crystal & space group & system & method & remark & theoretical band gap E_g [eV] & lab value \\
\hline
ordered Sc0.2In0.4Al0.4N & #8 & - & HSE06 hybrid DFT & - & 2.71 & - \\
CoSe2 & C2/m & - & HISS & - & 0.00 & CoSe2 (phase not stated): band gap = 0 eV (a metal, no gap) \\
NaMoW2Se3 & #11 & - & TPSS & - & 0.00 & - \\
ordered RbMo0.5W0.5Cl6 & #166 & +4.5% biaxial strain in the (0001) plane & MGGAC & - & 0.00 & - \\
Cd6STe5 & #156 & - & DFT (PBEsol) & - & 0.33 & - \\
AcLaTl2Te3Se & #12 & Cm order with 42% unlike pairs & r2SCAN meta-GGA & - & 1.62 & - \\
Bi6O5F8 & #14 & - & HSE06 hybrid DFT & - & 4.35 & - \\
Se8TeO3 & #5 & - & M06-2X & - & 3.50 & - \\
NaMgIrH6 & P4/nmm & - & r2SCAN meta-GGA & - & 4.09 & - \\
CuAl2-type Ta2Ni & - & - & WC & - & 0.00 & band gap = 0 eV (C16, a metal, no gap) \\
Ba3Ho2P4S16 & Pbcn & on the r2SCAN structure & HLE17 & 4f levels left out & 2.74 & - \\
h-BN & P63/mmc & -3.6% uniaxial strain along [1-100], other dimensions held & HSE06@PBE & - & 4.97 & unstrained BN (hexagonal, P63/mmc): band gap = 5.9 eV \\
PbGa8Ti7O28 & #1 & - & HSE06 hybrid DFT & - & 4.12 & - \\
Ni5GeAs2 & - & (001)-oriented film, about 11 Å thick (on the ordered crystal's own axes) & HSE06 hybrid DFT & - & 0.00 & - \\
GeBi2Se4 & #119 & - & r2SCAN+rVV10 & - & 0.00 & - \\
Ge0.75Ru0.25O2 & #136 & substitutionally disordered alloy & HSE06 hybrid DFT & - & 2.24 & - \\